First-principles data

| Formula | Space group | System | measured | Method | Result |
|---|---|---|---|---|---|
| Sr2Ag(BO3)2 | C2/m | - | - | r2SCAN and HSE06 | total (electronic + ionic) dielectric constant 10.2 |
| TlEuMo2O8 | P4/nnc | (100) surface, ending in 2 O over 2 O and TlEuMo2, from the bulk band edges | - | r²SCAN | surface IP 7.49 eV |
| NbVB3 | Cmcm | - | - | r²SCAN | net spin moment 0.00 μ_B/atom |
| α-magnesium chloride | R-3m | shear strain of +3.6% between the [1-100] and [11-20] directions | - | optPBE-vdW | lowest optical phonon frequency at Γ (imaginary shown as negative) 149.3 cm^-1 |
| GaHPo | Cm | - | - | r2SCAN+rVV10 | mean atoms-in-molecules (AIM) charge on Ga 0.37 e; mean atoms-in-molecules (AIM) charge on H -0.02 e; mean atoms-in-molecules (AIM) charge on Po -0.36 e |
| Mn3AuN | Pm-3m | - | - | r²SCAN | differential Raman cross section per unit volume of the strongest line 0 ×10⁻⁹ per cm per sr; summed Raman efficiency ΣS_i (all peaks) 0 ×10⁻⁹ per cm per sr |
| zincblende gallium antimonide | F-43m | defect pair of a zinc dopant on a gallium site and a hydrogen interstitial | - | r²SCAN | binding energy (energy cost of separating the pair) for Zn_Ga⁻¹ + H_i⁺¹ → (Zn_Ga-H_i)⁰ 0.52 eV |
| LaAgIn5 | P4/mmm | - | - | GGA-PBEsol | net spin moment 0.00 μ_B/atom |
| NiPtCu6 | I4mm | superlattice with a 1 + 1 repeat | - | EAM (force field) | B0 146 GPa |
| Hf5Si3 | P6_3/mcm | - | density 10.8 g/cm³ (D8_8 hexagonal, calculated from lattice constants) | GGA-PBEsol | ρ 11.26 g/cm3; energy above the convex hull of competing phases 34 meV atom⁻¹; electronic DOS g(EF) 0.38 per eV per atom |
| Sr2ZnN2 | I4/mmm | - | - | r2SCAN+rVV10 | shear modulus of elasticity 39 GPa; Young's modulus E 99 GPa |
| Sc8CoAl2 | Immm | - | - | r²SCAN | volume 21.1 Å³ per atom |
| Y2Co7B3 | P6/mmm | - | - | r2SCAN+DMFT at 600 K with a fixed double counting | magnetic-ion contribution to the states at the poorer edge of the DMFT gap (0 if there is no gap or a wide band sets it) 0.00 % |
| AsN4S4F5 | P21/m | - | - | r2SCAN+rVV10 | mean atoms-in-molecules (AIM) charge on As 3.12 e; mean atoms-in-molecules (AIM) charge on N -1.53 e; mean atoms-in-molecules (AIM) charge on S 1.63 e; mean atoms-in-molecules (AIM) charge on F -0.70 e |
| tetragonal copper(I) sulfide | - | T = 300 K | - | r²SCAN | median MFP of heat-carrying phonons 12 nm; κ-weighted median phonon speed 2.0 km s⁻¹; median relaxation time τ of the heat carriers 6.6 ps |
| Ta2FeCo2 | Immm | same cell size and shape as Zr2FeCo2 | - | GGA-PBEsol | net spin moment 0.54 μ_B/atom |